1. Ag2BeSnTe4 (I-42m), temperature: 300: Boltzmann equation in PET-MAD, on a structure that the potential relaxed and DFT didn't relative coherence contribution to the lattice thermal conductivity at 300 K (BTE, machine-learned potential) 2.05 %, τ_4ph⁻¹/τ_tot⁻¹ for heat-carrying phonons at T = 300 K (machine-learned potential, Boltzmann equation) 19.6 %, MLIP-BTE mean free path Λ50 at 50% thermal conductivity accumulation at 300 K 86.2 nm, 300 K lattice thermal conductivity (LTC) along a from the Peierls–Boltzmann equation using a machine-learned potential 3.19 W/m·K, MLIP-based phonon thermal conductivity in the b direction at 300 K from Boltzmann transport theory 3.19 W/m·K, lattice contribution to the c-axis thermal conductivity at 300 K from Boltzmann transport theory with a machine learning potential (MLP) 2.73 W/m·K
2. Li2MnO3 (C2/m), temperature: 300: Boltzmann equation in PET-OMat, on a structure that the potential relaxed and DFT didn't relative coherence contribution to the lattice thermal conductivity at 300 K (BTE, machine-learned potential) 10.00 %, τ_4ph⁻¹/τ_tot⁻¹ for heat-carrying phonons at T = 300 K (machine-learned potential, Boltzmann equation) 15.0 %, MLIP-BTE mean free path Λ50 at 50% thermal conductivity accumulation at 300 K 18.9 nm, 300 K lattice thermal conductivity (LTC) along a from the Peierls–Boltzmann equation using a machine-learned potential 8.22 W/m·K, MLIP-based phonon thermal conductivity in the b direction at 300 K from Boltzmann transport theory 7.43 W/m·K, lattice contribution to the c-axis thermal conductivity at 300 K from Boltzmann transport theory with a machine learning potential (MLP) 5.24 W/m·K